Computed values

Ba2LaTaO6 (P21/c), +6.75% shear strain between [001] and [010]
functional: sX-LDA
computed band-gap energy: 4.6 eV

Sc3MnC4 (Immm), (100) surface
functional: r²SCAN
surface energy σ: 2.1 J/m^2

ZnV0.5Al1.5O4 (I41/amd), random alloy
functional: r²SCAN+U
formation energy: -2.8 eV atom⁻¹

Na2Cu(C3H2O3N3)4·6H2O (P-1)
functional: r²SCAN+rVV10
shear modulus μ: 12 GPa
E-modulus: 33 GPa

Hf2N2Se (P63/mmc)
functional: r²SCAN
energy above the hull (EAH): 0.0 meV/atom
energy of cohesion: 6.86 eV atom⁻¹
crystallographic density Dx: 10.32 g/cm³
SOC-corrected formation energy: -1.889 eV atom⁻¹

tetragonal Ni4CoSi10 (I4/m, #87)
functional: r²SCAN
crystallographic density Dx: 4.98 g/cm³
formation energy with respect to competing phases: 1 meV/atom
energy of cohesion: 5.06 eV atom⁻¹
electronic density of states at the Fermi level N(EF): 0.18 per eV per atom

NiAs(10-10)/Te(10-10) interface
functional: r²SCAN+rVV10
shortest distance across the interface: 2.52 angstrom
interfacial dipole energy: 0.414 eV

Ca3Mg2Cu2Sb4 (P-3m1), at 600 K
functional: r²SCAN+rVV10
median group speed of heat-carrying modes in the direction of poorest heat conduction: 1.8 km/s
median heat-carrier lifetime in the least thermally conductive direction: 7.2 ps

CaNiGa6 (P4/mmm), (001) surface, ending in Ga over 2 Ga
functional: r²SCAN
work function: 4.7 eV

monoclinic Cu2GeSe3 (Cc, #9)
functional: r²SCAN
44 component of the elastic stiffness tensor in Voigt notation: 24.2 GPa
55 component of the elastic stiffness tensor in Voigt notation: 25.0 GPa
66 component of the elastic stiffness tensor in Voigt notation: 34.2 GPa
15 component of the elastic stiffness tensor in Voigt notation: 10.8 GPa
25 component of the elastic stiffness tensor in Voigt notation: -10.6 GPa
35 component of the elastic stiffness tensor in Voigt notation: 0.5 GPa

alpha-YSF, positive charge carriers (holes)
functional: HSE06 with spin–orbit coupling
highest power factor normalised by the relaxation time at 300 K: 10 ×10¹⁰ W/(m K² s)
highest power factor normalised by the relaxation time at 600 K: 26 ×10¹⁰ W/(m K² s)
highest power factor normalised by the relaxation time at 900 K: 49 ×10¹⁰ W/(m K² s)

Sr2Pt2In (Immm)
functional: r²SCAN
EFG Vzz (Sr): -5.72 ×10²¹ V/m²
(Vxx − Vyy)/Vzz at the Sr site: 0.57
magnitude of the Sr quadrupole coupling constant: 42.2 MHz
highest ν_NQR(Sr): 6.84 MHz
EFG Vzz (In): 16.5 ×10²¹ V/m²
(Vxx − Vyy)/Vzz at the In site: 0.41

CdSeO4 (Pmn21)
functional: r²SCAN
bulk/shear modulus ratio: 2.34
speed of sound (longitudinal): 4.18 km/s
shear-wave speed cs: 2.18 km/s
mean acoustic wave velocity: 2.44 km/s
Debye temperature: 305 K
minimum lattice thermal conductivity κ_min: 0.84 W/mK

D024 Ni3Ti
functional: HSE06+D3
polycrystalline shear modulus G: 124 GPa
isotropic Young's modulus: 318 GPa
orientation-averaged Poisson's ratio: 0.280
elastic constant C11: 422 GPa
elastic constant C12: 159 GPa
elastic constant C13: 138 GPa

monoclinic Sn2Sc2O7 (P21/m, #11)
functional: r²SCAN+rVV10
computed band-gap energy: 2.0 eV

CdSiGeO5 (C2/c)
functional: GGA-PBEsol
formation energy: -1.9 eV atom⁻¹